Simulation summary

According to SG4, C4Se6 in P21/c (at 1 GPa) (remark: doubtful) has an electron effective mass m* of 1.23 m_e. According to DFT-HSE06, CdGe2Br6 in C2/m, No. 12 has an electron effective mass m* of 0.48 m_e. At the DFT-r2SCAN level, Ca6RuN5 in Cmcm shows an electron effective mass m* of 3.00 m_e. According to DFT-r2SCAN, Na6SnO5 in I4mm has an electron effective mass m* of 0.37 m_e.